- KYb₃F₁₀ [Fm3̄m], at a temperature of 600 K: DFT-r2SCAN cubic forces at classical thermal displacements percent of harmonic 26, four phonon percent of heat carrying phonons scattering 17, tunnelling percent of conductivity 32
- SmMoO4F [P21/c], at 300 K: DFT-r2SCAN cubic forces at classical thermal displacements percent of harmonic 14, four phonon percent of heat carrying phonons scattering 22, tunnelling percent of conductivity 17
- ordered In₀.₂₅Al₀.₇₅Sb [P4̄3m], at a temperature of 300 K: r²SCAN+rVV10 cubic forces at classical thermal displacements percent of harmonic 17, four phonon percent of heat carrying phonons scattering 16, tunnelling percent of conductivity 1
- BaMgTe₂O₇ [Ama2], at a temperature of 300 K: DFT-r2SCAN cubic forces at classical thermal displacements percent of harmonic 14, four phonon percent of heat carrying phonons scattering 10, tunnelling percent of conductivity 9
- Bi2Ga2Al2O9 [Pbam], at 600 K: DFT-r2SCAN cubic forces at classical thermal displacements percent of harmonic 20, four phonon percent of heat carrying phonons scattering 10, tunnelling percent of conductivity 19
- AlTaO₄ [I4₁md], at a temperature of 300 K: DFT-r2SCAN cubic forces at classical thermal displacements percent of harmonic 12, four phonon percent of heat carrying phonons scattering 5, tunnelling percent of conductivity 4
- YZnAsO [P4/nmm], at a temperature of 300 K: DFT-r2SCAN cubic forces at classical thermal displacements percent of harmonic 18, four phonon percent of heat carrying phonons scattering 8, tunnelling percent of conductivity 3
- Mg₃₁NiO₃₂ [Pm3̄m], at a temperature of 600 K: r²SCAN+U cubic forces at classical thermal displacements percent of harmonic 17, four phonon percent of heat carrying phonons scattering 9
- Ba₂Mg₂CuP₃ [P6₃/mmc], at a temperature of 300 K: DFT-r2SCAN cubic forces at classical thermal displacements percent of harmonic 19, four phonon percent of heat carrying phonons scattering 7, tunnelling percent of conductivity 4
- CaCoP₄O₁₂ [C2/c], at a temperature of 300 K: r²SCAN+U cubic forces at classical thermal displacements percent of harmonic 13
- Sr4GaRuO8 [Cmmm], at 600 K: DFT-r2SCAN cubic forces at classical thermal displacements percent of harmonic 22, four phonon percent of heat carrying phonons scattering 20, tunnelling percent of conductivity 24
- FeRuO₄ [I4₁md], at a temperature of 600 K: r²SCAN+U cubic forces at classical thermal displacements percent of harmonic 21, four phonon percent of heat carrying phonons scattering 8, tunnelling percent of conductivity 10
- CaLaAsSe [R3m], at a temperature of 600 K: r²SCAN+rVV10 cubic forces at classical thermal displacements percent of harmonic 24, four phonon percent of heat carrying phonons scattering 15, tunnelling percent of conductivity 3
- Sr₂ZnSbP [Cmc2₁], at a temperature of 600 K: r²SCAN+rVV10 cubic forces at classical thermal displacements percent of harmonic 27, four phonon percent of heat carrying phonons scattering 14, tunnelling percent of conductivity 12
- Ti₅Te₄ [I4/m], at a temperature of 600 K: DFT-r2SCAN (remark: These force constants put the top of the spectrum at 262 cm⁻¹, where frozen waves give 276, so the fit is doubtful) cubic forces at classical thermal displacements percent of harmonic 27, four phonon percent of heat carrying phonons scattering 10, tunnelling percent of conductivity 12
- InSe2O5F [C2221], at 300 K: DFT-r2SCAN cubic forces at classical thermal displacements percent of harmonic 16, four phonon percent of heat carrying phonons scattering 15, tunnelling percent of conductivity 23